Calculated properties

Task: estimate the DFT-r2SCAN result for cubic NaK2AlF6 (space group Fm-3m).
Answer: E_form -3.47 eV atom⁻¹

Task: estimate the TASK result for hexagonal BaZrGe3O9 (space group P-6c2).
Answer: theoretical min. direct gap minus Eg (TASK mGGA) 0.11 eV

Task: estimate the DFT-r2SCAN result for tetragonal La5Ni2Bi (space group I4/mcm).
Answer: bismuth 6s occupation number per atom 1.6, centroid of the occupied Bi 6s PDOS (EF = 0) -11.01 eV, bismuth 6p occupation number per atom 3.6 and centroid of the occupied Bi 6p PDOS (EF = 0) -2.62 eV

Task: estimate the DFT-r2SCAN result for hexagonal LiSr2CuAs2 (space group P-6m2).
Answer: Sr NQCC (absolute value) 13.1 MHz, frequency of the uppermost Sr NQR line 2.19 MHz, EFG Vzz (Cu) 9.08 ×10²¹ V/m², (Vxx − Vyy)/Vzz at the Cu site 0.00, Cu NQCC (absolute value) 48.3 MHz and frequency of the uppermost Cu NQR line 24.1 MHz

Task: estimate the r2SCAN+D3(BJ) result for γ-InSe (space group R3m) ((0001) plane strained biaxially by -1%).
Answer: volume per atom 29.2 Å^3/atom

Q: What does DFT-HSE06 give for trigonal Pa2CI2 (space group P-3m1)?
A: The theoretical band gap is 0.00 eV.

Task: estimate the DFT-r2SCAN result for orthorhombic La2Rh2Ir3B4 (space group Fmmm).
Answer: avg. Im ε_inter for λ from 800 to 2500 nm 20

Task: estimate the DFT-r2SCAN result for orthorhombic SrRh2Al5 (space group Immm).
Answer: rigidity modulus 40.1 GPa, Young's modulus 102 GPa, Poisson's ratio 0.27, volumetric mass density 4.77 g/cc, bulk modulus under hydrostatic loading 73.5 GPa and universal anisotropic index 0.40